DFT results

Calculations on Mn$_{2}$Ga in No. 62 with r2SCAN yield a 11 component of the elastic stiffness tensor in Voigt notation of 140 GPa, a 12 component of the elastic stiffness tensor in Voigt notation of 42.6 GPa, a 13 component of the elastic stiffness tensor in Voigt notation of 23.3 GPa, a 22 component of the elastic stiffness tensor in Voigt notation of 125 GPa, a 23 component of the elastic stiffness tensor in Voigt notation of 62.5 GPa and a 33 component of the elastic stiffness tensor in Voigt notation of 174 GPa.
Calculations on Ti6TaIn5 in Cmmm with r2SCAN yield an average partial charge on titanium by Bader partitioning of 0.91 e, an average partial charge on tantalum by Bader partitioning of -0.80 e and an average partial charge on indium by Bader partitioning of -0.93 e.
Calculations on Fr$_{2}$Ag$_{3}$Au$_{3}$S$_{4}$ in No. 2 with PET-MAD-S 1.6 (machine-learned potential) (remark: doubtful: it relaxed to a cell whose proportions differ from the given one's by over 8%) yield an arithmetic mean of the Voigt and Reuss shear moduli of 5.73 GPa, a Hill Young's modulus E$_{H}$ of 14.68 GPa, a maximum zone-centre vibrational frequency of the computational cell of 330.9 cm⁻¹, an energy of mixing ΔE$_{mix}$ (reference states: FrAg$_{3}$S$_{2}$ and FrAu$_{3}$S$_{2}$, both in space group P$\bar{3}$m1) of -12.07 meV per atom, a VRH Poisson's ratio of 0.280 and an isotropic aggregate V$_{P}$ of 1.683 km/s.
Calculations on Zr$_{5}$P$_{2}$Te$_{4}$ in No. 166 with r2SCAN+rVV10 yield an avg. Im ε$_{inter}$ for λ from 800 to 2500 nm of 30.